DFT results

crystal; symmetry; case; functional; remark; result; expt.
rhombohedral ordered Hg0.2Cd0.8S; R3m, no. 160; Zn interstitial (Zn_i); r2SCAN+rVV10; -; "voltage for inserting one zinc atom -0.28 V; relaxation volume of one Zn interstitial 8.8 Å3; Zn-induced change in net cell magnetic moment (one atom added) 0.00 μB"; -
tetragonal CdIn2GeAs4; I-42m, no. 121; -; r2SCAN+rVV10; -; "Cd 4d electron count per atom (filled states) 10; VBM-referenced center of mass of the occupied Cd 4d partial DOS -8.50 eV; In 5s electron count per atom (filled states) 1.1; VBM-referenced center of mass of the occupied In 5s partial DOS -6.11 eV; In 5p electron count per atom (filled states) 1.7; Ge 4s electron count per atom (filled states) 1.3"; -
HfS2; P-6m2; -; HSE06+D3(BJ); -; theoretical bandgap energy 1.06 eV; HfS2 (P-3m1): band gap 1.96 eV (n-type)
monoclinic C15H12S8; P21/c, no. 14; -; r2SCAN+rVV10; -; me* 21.00 m_e; -
tetragonal BaCoRuP2; I-4m2, no. 119; -; r2SCAN; -; "Co NQCC (absolute value) 15.7 MHz; position of the highest-frequency peak in the cobalt NQR spectrum 3.37 MHz; zz component of the Ru electric-field-gradient tensor in its principal axis system 2.66 ×10²¹ V/m²; asymmetry parameter η of the Ru EFG tensor 0.00; Ru NQCC (absolute value) 29.6 MHz; position of the highest-frequency peak in the ruthenium NQR spectrum 8.89 MHz"; -
amorphous Sn45In35Zr14Ge6 oxide; -; -; r2SCAN+rVV10; a learned potential made the glass; "minimum thermal conductivity κ_min at 300 K from the Cahill model 0.95 W/mK; Cahill minimum lattice thermal conductivity κ_min at high temperature 1.1 W/mK; longitudinal acoustic (LA) sound velocity vLA 5.21 km s⁻¹; shear wave speed 2.68 km s⁻¹"; -
monoclinic NpHfN2Te; P21/m, no. 11; -; HSE06; -; theoretical minimum direct band gap 1.53 eV; -
La3NbO7; Pnma; -; r2SCAN; -; "average on-site force constant of La 190 N/m; average on-site force constant of Nb 445 N/m; average on-site force constant of O 154 N/m"; -
orthorhombic ScUTe3; Cmcm, no. 63; -; r2SCAN+rVV10; -; "Fermi-level DOS projected onto Sc 3d orbitals (per eV per Sc atom) 0.14; Fermi-level DOS projected onto U 6d orbitals (per eV per U atom) 0.078; Fermi-level DOS projected onto U 5f orbitals (per eV per U atom) 0.42; Fermi-level DOS projected onto Te 5s orbitals (per eV per Te atom) 0.00; Fermi-level DOS projected onto Te 5p orbitals (per eV per Te atom) 0.022"; -
orthorhombic CaNi2Al8; Pbam, no. 55; -; r2SCAN; -; "⟨V_Bader⟩(Ca) 13.7 Å3; ⟨V_Bader⟩(Ni) 29.3 Å3; ⟨V_Bader⟩(Al) 13.1 Å3"; -
triclinic Na2YHgF8; P-1, no. 2; -; r2SCAN; -; "Y 4d electron count per atom (filled states) 0.9; VBM-referenced center of mass of the occupied Y 4d partial DOS -2.34 eV; Hg 5d electron count per atom (filled states) 9.5; VBM-referenced center of mass of the occupied Hg 5d partial DOS -4.66 eV; F 2p electron count per atom (filled states) 5.6; VBM-referenced center of mass of the occupied F 2p partial DOS -1.73 eV"; -
La2Ni4IrSb3; P-4m2; -; r2SCAN; -; "plasma energy 2.55 eV; √⟨v_F²⟩ 2.54 ×10⁵ m/s; ρλ 21.5 ×10⁻¹⁶ Ω m²; ħω_p,min 1.15 eV; maximum plasma frequency 3.02 eV; resistivity × MFP along the best axis 15.8 ×10⁻¹⁶ Ω m²"; -
double perovskite Ba2InSbO6; -; electron transport; r2SCAN+SOC; -; "Seebeck coefficient S at T = 900 K and doping concentration 1e+18 cm⁻³ -440 uV/K; Seebeck coefficient S at T = 900 K and doping concentration 1e+19 cm⁻³ -247 uV/K; Seebeck coefficient S at T = 900 K and doping concentration 1e+20 cm⁻³ -91 uV/K"; -
trigonal TiWN; P31m, no. 157; -; MN15-L; -; theoretical bandgap energy 0.00 eV; -
rhombohedral NaInS2; R-3m, no. 166; electron transport; HSE06+SOC; -; "Seebeck coefficient S at T = 600 K and doping concentration 1e+18 cm⁻³ -571 uV/K; Seebeck coefficient S at T = 600 K and doping concentration 1e+19 cm⁻³ -374 uV/K; Seebeck coefficient S at T = 600 K and doping concentration 1e+20 cm⁻³ -188 uV/K; Seebeck coefficient S at T = 600 K and doping concentration 1e+21 cm⁻³ -62 uV/K"; -
ε-tellurium tetraiodide; -; under biaxial strain of -1.2% in the (001) plane; rev-vdW-DF2; -; me* 0.98 m_e; -
triclinic C15H12BF4N3O; P-1, no. 2; -; HSE06; -; theoretical bandgap energy 2.74 eV; -
monoclinic BeZnCd4S6; Cm, no. 8; -; HSE06; doubtful: it includes the strain energy of another functional's geometry; excess enthalpy over a mechanical mixture of Cmc21 BeCd2S3 and Cmc21 ZnCd2S3 4.270 meV atom⁻¹; -
orthorhombic SrAgIn2; Cmcm, no. 63; neutral vacant In site (VIn), 32-atom supercell, elemental reference states; PBEsol; -; E_f 1.25 eV; -
monoclinic Li6Ho(BO3)3; P21/c, no. 14; -; r2SCAN; -; "b-axis hole effective mass 1.2 m_e; hole effective mass at 11° from the normal to the bc plane 3.6 m_e; hole effective mass at 11° from the c axis 4.2 m_e"; -
monoclinic CaLa4Y5; C2/m, no. 12; -; r2SCAN; -; total magnetic moment per atom 0.00 Bohr magnetons per atom; -
Al5O6(BO3); Cmc21; -; B3LYP, of the electrons alone, at long wavelengths; -; "refractive index 1.588; linear birefringence 0.023"; -
trigonal Sr3Mn2WO9; P-3m1, no. 164; -; r2SCAN+U; -; "Mn 3d electron count per atom (filled states) 4.9; occupied Mn 3d band center relative to the Fermi level -4.10 eV; W 5d electron count per atom (filled states) 3.0; occupied W 5d band center relative to the Fermi level -6.39 eV; O 2p electron count per atom (filled states) 5.1; occupied O 2p band center relative to the Fermi level -4.08 eV"; -
Al4SiC4; P63mc; -; r2SCAN; -; "temperature coefficient of the band gap at 300 K -0.33 meV/K; ΔEg(ZPR) -224 meV; total bandgap shift (zero-point + thermal) at 300 K -275 meV; change in band gap from 0 to 300 K -51 meV; average high-frequency dielectric constant ε∞ 7.10"; -
orthorhombic MgVO3; Cmcm, no. 63; -; r2SCAN; the magnetic order is undecided; "highest magnetic moment on any atom 0.72 μB; saturation magnetisation μ_0M_s 0.17 T; magnetic energy difference ΔE = E_other − EFM (lowest-energy other order) 0.0 meV per magnetic atom"; -
monoclinic K2Os3NbO12; C2, no. 5; 189Os Mössbauer parameters; r2SCAN; -; mean isomer shift δ (vs. ¹⁸⁹Ir source) -0.61 mm/s; -
cubic TiN (100) on top of antiferroelectric PbZrO3 (001); -; -; r2SCAN+rVV10; this method failed a lab check: work of separation; ideal work of separation 2.45 J/m²; -
orthorhombic Ca2PaPuO8; Cmmm, no. 65; -; r2SCAN; -; μ_Pu 1.09 μB; -
alpha-beryllium sulfate; -; at T = 300 K; r2SCAN; -; "κph ∥ a 18 W/mK; κ_lat (b axis) 18 W/mK; lattice thermal conductivity along the c axis 14 W/mK"; -
hexagonal LaPt2In (10-10) surface; P63/mmc, no. 194; top layer a half-occupied layer of In, then LaPt2; r2SCAN; -; mean of the two principal surface stresses (tension positive) 1.6 N/m; -
monoclinic NaZr2TiF11; C2/m, no. 12; -; r2SCAN+U; "has imaginary modes; without LO-TO splitting"; maximum zone-center phonon frequency (no LO-TO splitting) 608 cm-1; -
triclinic LaNCl3; P-1, no. 2; -; HSE06; -; "theoretical minimum direct band gap 5.83 eV; theoretical energy gap including spin-orbit interaction 5.73 eV"; -